Calculated properties

Crystal, Space group, Theory, Result
La3ScO6, R-3, r²SCAN, dimensionless Fröhlich coupling strength for electrons 2.29; polaronic binding energy of a conduction electron 162 meV; e⁻ polaron eff. mass 1.2 mₑ; mean polar LO phonon energy 69 meV
tin disulfide, R-3m, r2SCAN+rVV10 and r2SCAN, dimensionless Fröhlich coupling strength for electrons 1.06; polaronic binding energy of a conduction electron 39 meV; e⁻ polaron eff. mass 0.71 mₑ; hole Fröhlich coupling constant 1.72; binding energy of the hole polaron 65 meV; hole effective mass including the polaron correction 2.0 mₑ
InPS4, C2/m, r2SCAN+rVV10 and r2SCAN, dimensionless Fröhlich coupling strength for electrons 1.33; polaronic binding energy of a conduction electron 39 meV; e⁻ polaron eff. mass 0.78 mₑ; mean polar LO phonon energy 29 meV
LiRb2AsO4, Cmc2_1, r²SCAN, dimensionless Fröhlich coupling strength for electrons 3.64; polaronic binding energy of a conduction electron 134 meV; e⁻ polaron eff. mass 1.0 mₑ; hole Fröhlich coupling constant 11.0; mean polar LO phonon energy 35 meV
AuGaS2, Cc, r²SCAN, dimensionless Fröhlich coupling strength for electrons 0.501; polaronic binding energy of a conduction electron 17 meV; e⁻ polaron eff. mass 0.43 mₑ; hole Fröhlich coupling constant 0.588; binding energy of the hole polaron 19 meV; hole effective mass including the polaron correction 0.50 mₑ
KHCO3, P21/c, r2SCAN+rVV10 and r2SCAN, dimensionless Fröhlich coupling strength for electrons 3.96; polaronic binding energy of a conduction electron 209 meV; e⁻ polaron eff. mass 2.2 mₑ; hole Fröhlich coupling constant 9.43; mean polar LO phonon energy 51 meV
Ba3LaInO6, R-3c, r²SCAN, dimensionless Fröhlich coupling strength for electrons 2.25; polaronic binding energy of a conduction electron 125 meV; hole Fröhlich coupling constant 5.03; binding energy of the hole polaron 288 meV; mean polar LO phonon energy 54 meV
MgCa2O3, P-3m1, r²SCAN, dimensionless Fröhlich coupling strength for electrons 2.54; polaronic binding energy of a conduction electron 196 meV; e⁻ polaron eff. mass 1.2 mₑ; hole Fröhlich coupling constant 3.49; binding energy of the hole polaron 272 meV; hole effective mass including the polaron correction 3.2 mₑ
LaRhTe, F-43m, r2SCAN+rVV10 and r2SCAN, dimensionless Fröhlich coupling strength for electrons 0.412; polaronic binding energy of a conduction electron 6.5 meV; e⁻ polaron eff. mass 0.39 mₑ; hole Fröhlich coupling constant 0.372; binding energy of the hole polaron 5.9 meV; hole effective mass including the polaron correction 0.33 mₑ
ordered Cd0.2Zn0.8Te, P3m1, r2SCAN+rVV10 and r2SCAN, dimensionless Fröhlich coupling strength for electrons 0.262; polaronic binding energy of a conduction electron 6.4 meV; e⁻ polaron eff. mass 0.12 mₑ
Mg7SiN6, Ibam, r²SCAN, dimensionless Fröhlich coupling strength for electrons 0.928; polaronic binding energy of a conduction electron 72 meV; e⁻ polaron eff. mass 0.33 mₑ; hole Fröhlich coupling constant 1.97; binding energy of the hole polaron 154 meV; hole effective mass including the polaron correction 1.8 mₑ
AlInZnO4, Cmcm, r²SCAN, dimensionless Fröhlich coupling strength for electrons 1.49; polaronic binding energy of a conduction electron 93 meV; e⁻ polaron eff. mass 0.37 mₑ; hole Fröhlich coupling constant 3.90; binding energy of the hole polaron 260 meV; mean polar LO phonon energy 61 meV
Sr(OH)I, Pnma, r²SCAN, dimensionless Fröhlich coupling strength for electrons 2.62; polaronic binding energy of a conduction electron 67 meV; e⁻ polaron eff. mass 0.54 mₑ; hole Fröhlich coupling constant 5.70; mean polar LO phonon energy 25 meV
CuSi2P3, Cc, r²SCAN, dimensionless Fröhlich coupling strength for electrons 0.095; polaronic binding energy of a conduction electron 4.7 meV; e⁻ polaron eff. mass 0.40 mₑ; mean polar LO phonon energy 50 meV
La3ZnAlS7, P63, r²SCAN, dimensionless Fröhlich coupling strength for electrons 2.36; polaronic binding energy of a conduction electron 79 meV; e⁻ polaron eff. mass 2.0 mₑ; hole Fröhlich coupling constant 2.29; binding energy of the hole polaron 77 meV; hole effective mass including the polaron correction 1.9 mₑ
Bi2GeSe4, R-3m, r2SCAN+rVV10 and r2SCAN, dimensionless Fröhlich coupling strength for electrons 0.742; polaronic binding energy of a conduction electron 11 meV; e⁻ polaron eff. mass 0.20 mₑ; hole Fröhlich coupling constant 0.857; binding energy of the hole polaron 14 meV; hole effective mass including the polaron correction 0.31 mₑ
Tm4Na5Si4O16F, I-4, r²SCAN, dimensionless Fröhlich coupling strength for electrons 2.80; polaronic binding energy of a conduction electron 168 meV; e⁻ polaron eff. mass 0.87 mₑ; hole Fröhlich coupling constant 10.5; mean polar LO phonon energy 58 meV
ZnNa2Ge2S6, Cc, r²SCAN, dimensionless Fröhlich coupling strength for electrons 1.95; polaronic binding energy of a conduction electron 59 meV; e⁻ polaron eff. mass 0.93 mₑ; hole Fröhlich coupling constant 2.94; binding energy of the hole polaron 89 meV; hole effective mass including the polaron correction 2.9 mₑ
Ga2Ba3N4, Pnna, r²SCAN, dimensionless Fröhlich coupling strength for electrons 1.58; polaronic binding energy of a conduction electron 62 meV; e⁻ polaron eff. mass 0.54 mₑ; mean polar LO phonon energy 38 meV
Al2Rb2Sb2O7, P-3m1, r²SCAN, dimensionless Fröhlich coupling strength for electrons 3.02; polaronic binding energy of a conduction electron 132 meV; e⁻ polaron eff. mass 1.4 mₑ; hole Fröhlich coupling constant 8.38; mean polar LO phonon energy 42 meV
RbGeIO6, P312, r²SCAN, dimensionless Fröhlich coupling strength for electrons 2.89; polaronic binding energy of a conduction electron 149 meV; e⁻ polaron eff. mass 1.2 mₑ; mean polar LO phonon energy 50 meV
MoMgCa2O6, C2/m, r²SCAN, dimensionless Fröhlich coupling strength for electrons 3.58; polaronic binding energy of a conduction electron 266 meV; hole Fröhlich coupling constant 4.29; binding energy of the hole polaron 321 meV; mean polar LO phonon energy 70 meV
potassium oxalate, Pbam, r²SCAN, dimensionless Fröhlich coupling strength for electrons 6.30; hole Fröhlich coupling constant 10.0; mean polar LO phonon energy 36 meV
HfNF, P2_1/c, r²SCAN, dimensionless Fröhlich coupling strength for electrons 2.44; polaronic binding energy of a conduction electron 166 meV; e⁻ polaron eff. mass 1.8 mₑ; mean polar LO phonon energy 67 meV
RhScZnO4, Imma, r²SCAN, dimensionless Fröhlich coupling strength for electrons 1.31; polaronic binding energy of a conduction electron 81 meV; e⁻ polaron eff. mass 0.77 mₑ; hole Fröhlich coupling constant 2.41; binding energy of the hole polaron 152 meV; hole effective mass including the polaron correction 3.3 mₑ
AgBi2O3F, P21/m, r2SCAN+rVV10 and r2SCAN, dimensionless Fröhlich coupling strength for electrons 2.79; polaronic binding energy of a conduction electron 115 meV; e⁻ polaron eff. mass 1.6 mₑ; hole Fröhlich coupling constant 3.34; binding energy of the hole polaron 141 meV; hole effective mass including the polaron correction 2.7 mₑ
K2ZnGe2O6, C2221, r²SCAN, dimensionless Fröhlich coupling strength for electrons 3.48; polaronic binding energy of a conduction electron 131 meV; e⁻ polaron eff. mass 0.90 mₑ; hole Fröhlich coupling constant 8.80; mean polar LO phonon energy 36 meV
copper tungsten selenide, P-42m, r2SCAN+rVV10 and r2SCAN, dimensionless Fröhlich coupling strength for electrons 0.202; polaronic binding energy of a conduction electron 4.7 meV; e⁻ polaron eff. mass 0.94 mₑ; hole Fröhlich coupling constant 0.222; binding energy of the hole polaron 5.0 meV; hole effective mass including the polaron correction 1.3 mₑ
BiSc3S6, P21/m, r²SCAN, dimensionless Fröhlich coupling strength for electrons 2.31; polaronic binding energy of a conduction electron 73 meV; e⁻ polaron eff. mass 2.4 mₑ; hole Fröhlich coupling constant 1.88; binding energy of the hole polaron 58 meV; hole effective mass including the polaron correction 1.3 mₑ
Ba5HfN4F2, Amm2, r²SCAN, dimensionless Fröhlich coupling strength for electrons 1.67; polaronic binding energy of a conduction electron 77 meV; e⁻ polaron eff. mass 0.81 mₑ; hole Fröhlich coupling constant 2.62; binding energy of the hole polaron 123 meV; hole effective mass including the polaron correction 2.5 mₑ
AlLiK2P2, Ibam, r²SCAN, dimensionless Fröhlich coupling strength for electrons 1.28; polaronic binding energy of a conduction electron 47 meV; e⁻ polaron eff. mass 0.71 mₑ; hole Fröhlich coupling constant 2.55; binding energy of the hole polaron 92 meV; hole effective mass including the polaron correction 3.3 mₑ
Ti2MgCaO6, R3, r²SCAN, dimensionless Fröhlich coupling strength for electrons 5.58; mean polar LO phonon energy 84 meV